r²SCAN predicts that TmNiSb [F-43m] (at 600 K) has a frequency below which heat is carried in 100 nm grains (50%) of 79 cm-1 and a frequency below which heat is carried in 100 nm grains (90%) of 148 cm-1.
r²SCAN gives AgRuTeO6 [P-31c] (at 300 K) a frequency below which heat is carried in 100 nm grains (50%) of 71 cm-1 and a frequency below which heat is carried in 100 nm grains (90%) of 275 cm-1.
r²SCAN predicts that BaZnTe2O7 [Ama2] (at 300 K) has a frequency below which heat is carried in 100 nm grains (50%) of 61 cm-1 and a frequency below which heat is carried in 100 nm grains (90%) of 273 cm-1.
r²SCAN predicts that PtSr₂SbO₆ [C2/m, No. 12] (300 K) has a frequency below which heat is carried in 100 nm grains (50%) of 73 cm-1 and a frequency below which heat is carried in 100 nm grains (90%) of 246 cm-1.
r²SCAN gives CuY₂Ge₄O₁₂ [P1̄, No. 2] (600 K) a frequency below which heat is carried in 100 nm grains (50%) of 67 cm-1 and a frequency below which heat is carried in 100 nm grains (90%) of 271 cm-1.
r²SCAN+rVV10 predicts that CrSeS [P63mc] (at 300 K) has a frequency below which heat is carried in 100 nm grains (50%) of 88 cm-1 and a frequency below which heat is carried in 100 nm grains (90%) of 144 cm-1.
r²SCAN gives BaCa2(CO3)2F2 [Cmcm] (at 300 K) a frequency below which heat is carried in 100 nm grains (50%) of 64 cm-1 and a frequency below which heat is carried in 100 nm grains (90%) of 263 cm-1.
r²SCAN+rVV10 gives Sr2AlSbTe5 [Cmc21] (at 300 K) a frequency below which heat is carried in 100 nm grains (50%) of 38 cm-1 and a frequency below which heat is carried in 100 nm grains (90%) of 111 cm-1.
r²SCAN predicts that ZnP₃ [Pmmn, No. 59] (300 K) has a frequency below which heat is carried in 100 nm grains (50%) of 85 cm-1 and a frequency below which heat is carried in 100 nm grains (90%) of 184 cm-1.
r²SCAN predicts that AgMg(CO3)2 [P-1] (at 300 K) has a frequency below which heat is carried in 100 nm grains (50%) of 97 cm-1 and a frequency below which heat is carried in 100 nm grains (90%) of 237 cm-1.
r²SCAN+U predicts that K2NiF4-type CoLaSrO₄ [I4mm, No. 107] (600 K) has a frequency below which heat is carried in 100 nm grains (50%) of 92 cm-1 and a frequency below which heat is carried in 100 nm grains (90%) of 375 cm-1.
r²SCAN+rVV10 gives HgNH₂Cl [Pmma, No. 51] (300 K) a frequency below which heat is carried in 100 nm grains (90%) of 135 cm-1.
r²SCAN gives Fe₃V₂Ge₂ [R3m, No. 160] (300 K) a frequency below which heat is carried in 100 nm grains (50%) of 129 cm-1 and a frequency below which heat is carried in 100 nm grains (90%) of 267 cm-1.
r²SCAN+U predicts that brannerite-type V₂CoO₆ (600 K) has a frequency below which heat is carried in 100 nm grains (50%) of 136 cm-1 and a frequency below which heat is carried in 100 nm grains (90%) of 726 cm-1.
r²SCAN+U gives SrFe₃O₁₃P₃ [P2₁/m, No. 11] (600 K) a frequency below which heat is carried in 100 nm grains (50%) of 66 cm-1 and a frequency below which heat is carried in 100 nm grains (90%) of 321 cm-1.
r²SCAN+rVV10 predicts that NbF₄ [I4/mmm, No. 139] (300 K) has a frequency below which heat is carried in 100 nm grains (50%) of 103 cm-1 and a frequency below which heat is carried in 100 nm grains (90%) of 300 cm-1.